orthorhombic TiRb₂CsCl₆ [No. 59]
functional: r²SCAN+U+rVV10
V/N: 35.5 A^3/atom

sinoite (disilicon dinitride oxide)
functional: GW (G₀W₀@r²SCAN)
calculated smallest direct gap: 7.63 eV
quasiparticle weight at the valence band maximum: 0.81
quasi-particle pole strength at the conduction band bottom: 0.86

cubic ZnCd₃Te₄ [No. 215], Nd-for-Cd substitution (Nd_Cd)
functional: HSE06
remark: 4f levels left out
(1+/0) thermodynamic transition level above the valence band edge: 1.70 eV
(1+/0) thermodynamic transition level below the conduction band edge: 0.01 eV

ZrTe₂(0001) (P3̄m1)/SrCO₃(001) (Pnma)
functional: r²SCAN+rVV10
remark: this method failed a lab check: work of separation
work of separation (WoS): 0.26 J/m2

chalcopyrite copper indium telluride
functional: r²SCAN+rVV10
lattice thermal conductivity along the most conductive direction at room temperature (BTE, r2SCAN): 8.18 W m⁻¹ K⁻¹

orthorhombic Ba₃Ge₅ (001) surface [No. 63], top layer 2 Ba, then Ge and, on the other side, top layer Ge, then BaGe₃
functional: r2SCAN
surface energy γ̄ (mean of top and bottom surfaces): 0.72 J/m2
half the trace of the mean surface stress tensor (tensile positive): 0.5 N/m

orthorhombic SnMnAgS₄ (011) surface [No. 74], top layer Ag, then 3 S, from the bulk band edges
functional: HSE06
conduction band minimum below the vacuum level: 6.04 eV

tetragonal SnCaS₂ [No. 123]
functional: RPA@r²SCAN
remark: doubtful: it includes the strain energy of another functional's geometry
formation energy per atom: -1.49 eV per atom

tetragonal AlZr₂Sc [No. 123]
functional: PBEsol
remark: without LO-TO splitting
top zone-centre optical mode: 287 1/cm

monoclinic In₃YS₆ [No. 11], H interstitial (Hᵢ)
functional: HSE06
(1+/0) thermodynamic transition level above the valence band edge: 1.98 eV
(1+/0) thermodynamic transition level below the conduction band edge: 0.00 eV

hexagonal zinc telluride [No. 181], Zn 2p3/2 photoelectron line
functional: HSE06
binding energy relative to the valence band maximum: 1019.06 eV

rhodochrosite (manganese carbonate) [No. 167], +2% uniaxial strain along [0001]
functional: LDA+U
largest local magnetic moment (spin contribution): 4.508 Bohr magnetons
measured: unstrained MnCO3 (calcite, R-3c): ordered moment = 5 μB (for Mn)